1. Li2FeSiO4 in P21/c, at 600 K: r2SCAN+U median mean free path (MFP) of heat-conducting phonons 28 nm, median heat-carrier speed 3.4 km s⁻¹, median τph (heat carriers) 6.7 ps
2. scheelite-type RbReO4: r²SCAN Rb phonon band center 81 cm-1, Re phonon band center 188 cm-1, O phonon band center 453 cm-1
3. V2MoCo in P4/mmm: r²SCAN N(EF) 0.66 per eV per atom
4. CsKZrS3 in #15, Cr_Zr, Δμ at the growth limit of lowest defect ΔHf: r2SCAN+rVV10 with HSE06 band edges (remark: further charges may be stable) E_form (EF at midgap) 0.62 eV
5. InNpI4 in #15: r2SCAN+rVV10 saturation magnetisation μ_0M_s 0.18 T
6. Fr2CdSn in Cmcm: r²SCAN Fr-site Vzz -10.3 ×10²¹ V/m², EFG asymmetry parameter η at the Fr site 0.11, Cd-site Vzz -24.8 ×10²¹ V/m², EFG asymmetry parameter η at the Cd site 0.30, Sn-site Vzz -3.61 ×10²¹ V/m², EFG asymmetry parameter η at the Sn site 0.96
7. Ga-1212 (Sr2YCu2GaO7): r²SCAN RMS atomic displacement (Cu, a axis, 298 K) 0.093 Å, square root of the b-axis mean-square displacement of Cu at 298 K 0.058 Å, rms displacement of Cu along c at 298 K 0.058 Å, RMS atomic displacement (Ga, a axis, 298 K) 0.066 Å, square root of the b-axis mean-square displacement of Ga at 298 K 0.079 Å, rms displacement of Ga along c at 298 K 0.077 Å
8. CsKSnF6 in #149: r²SCAN average volume per atom 22.8 Å3/atom
9. IrO2 in #205, V_O[0], O-rich conditions: r²SCAN unrelaxed formation energy E_f 4.26 eV, change in total magnetization -2 μB
10. LiTlSrO3 in P21/m: r²SCAN Li-site Vzz 0.045 ×10²¹ V/m², EFG asymmetry parameter η at the Li site 0.98, magnitude of the Li quadrupole coupling constant 0.043 MHz, position of the highest-frequency peak in the lithium NQR spectrum 0.025 MHz, Tl-site Vzz -18.0 ×10²¹ V/m², EFG asymmetry parameter η at the Tl site 0.39
11. C10H15N3OS in #2: r²SCAN non-SOC r2SCAN band gap 3.32 eV
12. Hf3Sb in #82: r²SCAN average volume per atom 22.2 Å3/atom
13. Cu2Au4ZnIn in R-3m: r²SCAN resistivity–mean free path product along the worst axis 11.8 ×10⁻¹⁶ Ω m²
14. Fr2SiP2 in #72: HSE calculated E_gap 1.80 eV
15. MoPt2 in #71: PBEsol + spin-orbit coupling highest phonon energy ħω_max 29 meV
16. MgZn2S3 in #44, H_i, Δμ at the growth limit of lowest defect ΔHf: r2SCAN with HSE06 band edges defect formation energy at the valence band maximum (q = +1) 0.14 eV, defect formation energy at the valence band maximum (q = 0) 2.89 eV, defect formation energy at the valence band maximum (q = -1) 4.37 eV
17. Co3Ni3Pt8 in #12: r²SCAN average volume per atom 13.7 Å3/atom
18. La2Au4ZnGa3 in #115: r²SCAN N(EF) 0.53 per eV per atom
19. Li3Pm2TbSe6 in #12: r²SCAN (remark: 4f levels left out) hull distance 1 meV/atom, density ρ 5.40 g/cm3
20. Li2HgCdI6 in #146: r2SCAN+rVV10 Cd-site Vzz 6.44 ×10²¹ V/m², EFG asymmetry parameter η at the Cd site 0.00
21. Er2CoGe2 in #12: r²SCAN (remark: 4f moments left out) slope of ln(magnetic moment) vs. ln(volume) 6.83, modulus of hydrostatic compression 96.4 GPa
22. ZrAl2Si in #63: AM05 ΔHf -0.48 eV per atom
23. BiHfZr2N4 in #10: GGA-PBEsol density of electronic states g(E) within roughly 0.2 eV on either side of the Fermi level 0.344 states/eV per atom, arithmetic mean of the Voigt and Reuss shear moduli 102.1 GPa, polycrystalline Young's modulus (Hill) 260.9 GPa, Poisson's ratio νH in the Hill approximation 0.277, vL (polycrystal) 5.732 km s⁻¹, transverse acoustic velocity vT in polycrystalline form 3.183 km s⁻¹
24. NaPrTe2 in #227, N_Te: r2SCAN+rVV10 with HSE06 band edges (remark: 4f levels left out) acceptor ionization energy (0/-1) 0.05 eV, charge-state transition level (0/-1) under the CBM 1.58 eV